Task: estimate the r²SCAN result for MgRh6Sb4 in P-6m2, no. 187.
Answer: wavelength (dip in reflectance) 600 nm and reflectance (dip in reflectance) 46 %

Task: estimate the r²SCAN result for Tl2LuSc5Te10 in C2/m (temperature: 300).
Answer: lattice thermal conductivity along c at 300 K by the Boltzmann equation in r2SCAN 0.34 W/(m K)

Q: What does r²SCAN give for CaCr2P2 in I4/mmm, no. 139?
A: The nearest neighbours (Cr–P) is 2.38 Å and the nearest neighbours (Ca–P) is 3.13 Å.

Task: estimate the r2SCAN+rVV10 result for CsDyCdTe3 in Cmcm, no. 63.
Answer: band centre from the valence band top (filled shells, Te 5s) -10.50 eV, electrons per atom (filled shells, Te 5p) 4.9 and band centre from the valence band top (filled shells, Te 5p) -1.83 eV

Task: estimate the GGA-PBEsol result for LaCoSi2 in Cmcm.
Answer: lowest optical phonon at the zone centre (negative if imaginary) 109.7 cm⁻¹

Q: What does HSE06 + SOC give for positive charge carriers (holes) in Sn2OF5 in C2/m, no. 12?
A: The Seebeck coefficient at 300 K (doping 1e+18 per cm³) is 709 μV/K, the Seebeck coefficient at 300 K (doping 1e+19 per cm³) is 511 μV/K, the Seebeck coefficient at 300 K (doping 1e+20 per cm³) is 314 μV/K and the Seebeck coefficient at 300 K (doping 1e+21 per cm³) is 125 μV/K.

Task: estimate the r²SCAN result for Sr3Al2Ge4 in C2/m, no. 12.
Answer: bulk modulus 51 GPa

Q: What does r²SCAN give for Cs2Ni2PaS4 in C2/m, no. 12?
A: The theoretical least direct gap is 0.38 eV and the theoretical band gap with spin-orbit coupling is 0.21 eV.

Q: What does HSE give for Ca4N2Se in Cmcm?
A: The theoretical smallest direct gap is 1.916 eV.

Q: What does GGA-PBEsol give for Hf2Mn4Al3 in P-3m1 (spins ferromagnetic)?
A: The lattice constant a is 4.269 Å, the lattice constant c is 7.890 Å, the density is 8.771 g/cm³ and the mean distance to the nearest neighbour is 2.473 Å.

Q: What does HSE give for PaPuV2O8 in P1?
A: The theoretical band gap is 1.2 eV.

Task: estimate the r2SCAN+rVV10 result for InGaAsP in R3m, no. 160 (absolute temperature 300 K).
Answer: lattice thermal conductivity within one 100 nm grain (a) 9.2 W/(m K), lattice thermal conductivity within one 100 nm grain (b) 9.2 W/(m K) and lattice thermal conductivity within one 100 nm grain (c) 6.3 W/(m K)

Task: estimate the r2SCAN+rVV10 result for Tl3LaCe2Se6 in C2/m, no. 12.
Answer: energy above hull 0.0 meV/atom, cohesive energy 4.62 eV/atom, density 6.67 g/cm³ and formation energy with spin-orbit coupling -1.528 eV/atom

Task: estimate the r²SCAN result for BeSnAsP in Cc.
Answer: mean phonon frequency (Be) 470 cm-1, mean phonon frequency (Sn) 142 cm-1, mean phonon frequency (As) 177 cm-1 and mean phonon frequency (P) 294 cm-1

Task: estimate the r2SCAN+rVV10 result for PdS6Br2 in P-1, no. 2.
Answer: formation energy -0.1 eV/atom

Task: estimate the GGA-PBEsol result for V2N in I41/amd.
Answer: volume 11 Å³/atom